Computed values

[r²SCAN+rVV10] NbRuTe4 [Pmn21, #31]: energy above the ground-state hull = 39 meV/atom, E_coh = 4.35 eV per atom, density of states at the Fermi level = 0.47 per eV per atom, Sommerfeld constant without mass enhancement = 6.66 mJ/(mol K²), mass per unit volume = 7.53 g/cm³, formation energy per atom including spin-orbit coupling = -0.439 eV per atom
[DFT (r2SCAN)] YMgNi2In4 [Amm2, #38]: energy above the ground-state hull = 14 meV/atom, E_coh = 3.45 eV per atom, density of states at the Fermi level = 0.41 per eV per atom, Sommerfeld constant without mass enhancement = 7.60 mJ/(mol K²), mass per unit volume = 7.20 g/cm³
[DFT (r2SCAN)] CaFeZr2N4 [Cmcm, #63]: energy above the ground-state hull = 48 meV/atom, E_coh = 6.05 eV per atom, density of states at the Fermi level = 0.27 per eV per atom, Sommerfeld constant without mass enhancement = 5.20 mJ/(mol K²), mass per unit volume = 5.52 g/cm³
[DFT (r2SCAN)] Rb3ZnSn4 [Pmmn, #59]: energy above the ground-state hull = 31 meV/atom, E_coh = 2.37 eV per atom, density of states at the Fermi level = 0.36 per eV per atom, Sommerfeld constant without mass enhancement = 6.80 mJ/(mol K²), mass per unit volume = 4.26 g/cm³, formation energy per atom including spin-orbit coupling = -0.274 eV per atom
[DFT (r2SCAN)] ScZr2Ga9 [P4/mmm, #123]: energy above the ground-state hull = 22 meV/atom, E_coh = 3.91 eV per atom, density of states at the Fermi level = 0.29 per eV per atom, Sommerfeld constant without mass enhancement = 8.3 mJ/(mol K²), mass per unit volume = 6.95 g/cm³
[DFT (r2SCAN)] La3Ni6Sb5 [Pmmn, #59]: energy above the ground-state hull = 36 meV/atom, E_coh = 4.46 eV per atom, density of states at the Fermi level = 0.64 per eV per atom, Sommerfeld constant without mass enhancement = 21.1 mJ/(mol K²), mass per unit volume = 8.06 g/cm³, formation energy per atom including spin-orbit coupling = -0.712 eV per atom
[r²SCAN+rVV10] CrTi3S8 [R-3m, #166]: energy above the ground-state hull = 56 meV/atom, E_coh = 4.90 eV per atom, density of states at the Fermi level = 0.32 per eV per atom, Sommerfeld constant without mass enhancement = 9.0 mJ/(mol K²), mass per unit volume = 3.23 g/cm³
[DFT (r2SCAN)] dizirconium carbide (Zr2C) [P42/mnm, #136]: energy above the ground-state hull = 70 meV/atom, E_coh = 7.00 eV per atom, density of states at the Fermi level = 0.65 per eV per atom, Sommerfeld constant without mass enhancement = 4.59 mJ/(mol K²), mass per unit volume = 6.26 g/cm³
[DFT (r2SCAN)] Sc3ZnAl [Cmcm, #63]: energy above the ground-state hull = 41 meV/atom, E_coh = 3.78 eV per atom, density of states at the Fermi level = 0.61 per eV per atom, Sommerfeld constant without mass enhancement = 7.15 mJ/(mol K²), mass per unit volume = 3.73 g/cm³
[r²SCAN+rVV10] ScSnSe3 [Cmc21, #36]: energy above the ground-state hull = 76 meV/atom, E_coh = 4.30 eV per atom, density of states at the Fermi level = 0.18 per eV per atom, Sommerfeld constant without mass enhancement = 2.15 mJ/(mol K²), mass per unit volume = 5.15 g/cm³, formation energy per atom including spin-orbit coupling = -1.137 eV per atom
[DFT (r2SCAN)] Zr2CN [C2/c, #15]: energy above the ground-state hull = 0.0 meV/atom, E_coh = 7.48 eV per atom, density of states at the Fermi level = 0.22 per eV per atom, Sommerfeld constant without mass enhancement = 2.04 mJ/(mol K²), mass per unit volume = 6.88 g/cm³
[DFT (r2SCAN)] Pd5Pt2Zn [Pbam, #55]: energy above the ground-state hull = 6 meV/atom, E_coh = 4.37 eV per atom, density of states at the Fermi level = 1.21 per eV per atom, Sommerfeld constant without mass enhancement = 22.80 mJ/(mol K²), mass per unit volume = 13.86 g/cm³, formation energy per atom including spin-orbit coupling = -0.199 eV per atom